Computed values

Task: estimate the r²SCAN result for Ba3Ag2Ge3 (Cmcm).
Answer: ρλ along the worst axis 62.7 ×10⁻¹⁶ Ω m² and spin polarization of the current -10 %